Calculated properties

formula & symmetry & case & functional & remark & result \\
\hline
RbNa$_{2}$TaSe$_{4}$ & I$\bar{4}$2m & (100) surface, 11.3 Å thick & HSE06 & - & average nearest-neighbour interatomic distance 2.648 Å; height difference between the highest and lowest nuclei in the film 10.64 Å; shortest interatomic distance 2.370 Å \\
TiOCl$_{3}$ & P2$_{1}$ & - & r2SCAN+rVV10 & - & minimum titanium–oxygen bond distance d$_{min}$ 1.92 Å; distance between nearest chlorine atoms 2.01 Å; minimum titanium–chlorine bond distance d$_{min}$ 2.18 Å \\
Y2Pt6Ga & C2/m & - & r2SCAN & - & resistivity–mean free path product along the worst axis 18.3 ×10⁻¹⁶ Ω m² \\
Mn2MoSe4 & P1 & - & r2SCAN & - & highest spin moment in any atom-centred sphere 3.48 Bohr magnetons \\
CaRh$_{4}$Ga$_{8}$ & I4/mmm & - & r2SCAN & - & shear modulus 65.7 GPa; E-modulus 170 GPa; Poisson's ratio 0.29; crystal density 8.19 g cm⁻³; modulus of hydrostatic compression 135 GPa; A^U 0.17 \\
Aurivillius-phase SrBi$_{2}$Nb$_{2}$O$_{9}$ & Cmc2$_{1}$ & substitutional Ti on the Nb site & HSE06 & - & (+1/-1) level relative to the valence band maximum 1.04 eV; (+1/-1) level's depth below the conduction band minimum 2.60 eV \\
Ga2Al2As2PSb & P2 & - & HSE06 & - & average volume per atom 23.7 Å³ per atom \\
Y$_{8}$RhGa$_{3}$ & P6$_{3}$mc & - & r2SCAN & - & average volume per atom 25.8 Å³ per atom \\
Sc$_{2}$TaFe & P4mm & - & r2SCAN + SOC & - & magnetocrystalline anisotropy K 4.23 MJ/m³; MAE 2.0 meV per magnetic atom; μ₀H_K 47 T; κ (magnetic hardness) 10.27; upper bound on (BH)_max 10 kJ/m³; total spin magnetisation (μ₀M_spin) 0.22 T \\
Sr2FeAuS4 & Cmcm & - & r2SCAN & - & calculated bandgap 1.30 eV \\
Sc$_{2}$MgRh$_{3}$ & P$\bar{3}$m1 & - & r2SCAN & - & resistivity–mean free path product along the worst axis 18.7 ×10⁻¹⁶ Ω m² \\
Ti3Zn3N & Fd-3m & - & r2SCAN & - & compression modulus 151 GPa \\
Cs$_{2}$Hg$_{5}$ & C2/m & - & r2SCAN & - & absorption cross section per particle volume (C$_{abs}$/V) for a small sphere immersed in water, 400 to 700 nm 21 μm²/μm³; absorption cross section per particle volume (C$_{abs}$/V) for a small sphere immersed in water, 700 to 1350 nm 15 μm²/μm³ \\
Ba$_{3}$WO$_{6}$ & C2/m & - & r2SCAN & - & stiffness coefficient c$_{11}$ 170 GPa; stiffness coefficient c$_{12}$ 53.1 GPa; stiffness coefficient c$_{13}$ 78.8 GPa; stiffness coefficient c$_{22}$ 147 GPa; stiffness coefficient c$_{23}$ 91.7 GPa; stiffness coefficient c$_{33}$ 149 GPa \\
Sr$_{3}$Cu$_{4}$Si$_{2}$ & C2/m & - & r2SCAN & - & stiffness coefficient c$_{44}$ 45.1 GPa; stiffness coefficient c$_{55}$ 18.7 GPa; stiffness coefficient c$_{66}$ 22.3 GPa; stiffness coefficient c$_{15}$ -10.6 GPa; stiffness coefficient c$_{25}$ -0.1 GPa; stiffness coefficient c$_{35}$ 1.5 GPa \\
Sr$_{2}$AgF$_{8}$ & Immm & - & r2SCAN & - & F a-axis RMS displacement at 298 K 0.125 Å; b-axis RMS displacement of F at 298 K 0.128 Å; u$_{rms}$ of F along c at 298 K 0.111 Å \\
Cu2ZnI4 & I-42m & - & LDA & - & elastic constant C$_{13}$ 22.97 GPa; elastic constant C$_{33}$ 39.10 GPa; elastic constant C$_{44}$ 20.13 GPa; Voigt-Reuss-Hill Poisson ratio ν$_{VRH}$ 0.287; longitudinal acoustic velocity (polycrystalline average) 2.879 km s⁻¹; polycrystalline transverse sound velocity 1.573 km s⁻¹ \\
SrCa$_{2}$HgF$_{8}$ & Pmmm & - & r2SCAN & - & m$_{e}$* (DOS) 0.89 mₑ; effective density of states at the conduction band edge at 300 K 2.1e+19 per cm³; energy separation to the next conduction band 3.90 eV; m$_{h}$ 4.3 mₑ; density of states effective mass of holes 6.2 mₑ; VB effective density of states at 300 K 3.9e+20 per cm³ \\
Cs$_{2}$KAlAs$_{2}$ & Ibam & - & HSE06 & - & calculated bandgap 1.57 eV \\
YMnFeSi$_{2}$ & C2 & - & PBEsol & - & crystal density 5.725 g cm⁻³; average nearest-neighbour interatomic distance 2.420 Å; a-axis lattice constant 5.473 Å; b-axis length 16.31 Å; c 5.683 Å; interaxial angle β in the conventional cell 118.7 degrees \\
Na3AuO2 & P42/mnm & at 300 K & r2SCAN & - & a-axis phonon thermal conductivity κ$_{ph}$ 2.8 W m-1 K-1; b-direction phonon thermal conductivity k$_{ph}$ 2.8 W m-1 K-1; κ$_{L}$ along c 3.4 W m-1 K-1 \\
C-type Y$_{2}$O$_{3}$ & - & substitutional Mg on the Y site, Wyckoff 24d, x = 0.28, y = 0, z = 0.25 & r2SCAN with HSE06 band edges & further charges may be stable & emission linewidth at 300 K for electron capture by the 0 charge state 0.64 eV \\
AuHg & Pm$\bar{3}$m & - & the RPA on formation and cohesion (on r2SCAN's orbitals) & - & RPA formation energy 0.06 eV per atom; RPA cohesive energy 1.78 eV per atom \\
Hf$_{2}$PSe$_{2}$ & R$\bar{3}$m & 2D sheet, 1-layer-thick film & r2SCAN+D3(BJ) & doubtful & WF 5.19 eV \\
Cu$_{3}$NbSeTe$_{3}$ & R3m & - & r2SCAN & - & softest optical mode frequency at q = 0 (negative if unstable) 65.68 1/cm; relative permittivity ε$_{r}$ (electronic contribution, averaged over directions) 8.476; directionally averaged long-wavelength refractive index 2.911 \\
Ca$_{2}$C$_{3}$ & Pnnm & - & Hartree-Fock & - & average volume per atom 18.6 Å³ per atom \\
Y$_{3}$Ga$_{2}$Al$_{7}$ & Cmmm & - & r2SCAN & - & stiffness coefficient c$_{44}$ 64.3 GPa; stiffness coefficient c$_{55}$ 68.0 GPa; stiffness coefficient c$_{66}$ 61.1 GPa \\
Nb$_{2}$Pt & I4/mcm & - & PET-MAD-S 1.6 (machine-learned potential) & - & softest optical mode frequency at q = 0 (negative if unstable) 89.10 1/cm \\
ScAgAs2 & P4/nmm & - & r2SCAN & - & distance between nearest silver atoms 2.71 Å; distance between nearest arsenic atoms 2.71 Å; minimum silver–arsenic bond distance d$_{min}$ 2.78 Å; minimum scandium–arsenic bond distance d$_{min}$ 2.84 Å \\
LuNbSe$_{4}$ & C2/c & biaxially strained by +1% in the (001) plane & r2SCAN & - & strain energy 1.165 meV atom⁻¹; mean biaxial stress (tension positive) 0.882 GPa \\
Ag2Au & I4/mmm & - & HSEsol+SOC & - & average volume per atom 16.8 Å³ per atom \\
Ca2LaCu9 & R-3m & - & r2SCAN & - & 5d orbital population per La atom (occupied states) 2.6; centroid of the occupied La 5d PDOS (E$_{F}$ = 0) -2.66 eV; 4f orbital population per La atom (occupied states) 0.2; centroid of the occupied La 4f PDOS (E$_{F}$ = 0) -2.39 eV; 3d orbital population per Cu atom (occupied states) 9.8; centroid of the occupied Cu 3d PDOS (E$_{F}$ = 0) -3.13 eV \\